Laboratory data

Cu (Fm-3m, fcc) | experimental | Sommerfeld coefficient 0.668 mJ/(mol K²)
CeCoIn5 | experimental | Sommerfeld coefficient 289.8 mJ/(mol K²)
Nb0.29Re0.71 (I-43m, α-Mn type) | experimental | Sommerfeld coefficient 3.58 mJ/(mol K²)
CeRhIn5 (normal state, extrapolated to 0 K) | experimental | Sommerfeld coefficient 59.99 mJ/(mol K²)
Au | experimental | Sommerfeld coefficient 0.7 mJ/(mol K²)
Sn (white) | experimental | Sommerfeld coefficient 1.78 mJ/(mol K²)
Pd (99.999% pure, fit below 5 K, calorimetric) | experimental | Sommerfeld coefficient 9.57 mJ/(mol K²)
Zr0.87Hf0.13Zn2 (Fd-3m, cubic Laves, MgCu2 type, zero magnetic field) | experimental | Sommerfeld coefficient 38.4 mJ/(mol K²)
UAuCu4 (F-43m, polycrystal, AuBe5 type, fit 2-30 K, below magnetic ordering) | experimental | Sommerfeld coefficient 102 mJ/(mol K²)
Fe | experimental | Sommerfeld coefficient 4.9 mJ/(mol K²)
NbV | experimental | Sommerfeld coefficient 16.4 mJ/(mol K²)
Mo0.9Re0.1 (bcc) | experimental | Sommerfeld coefficient 2.6 mJ/(mol K²)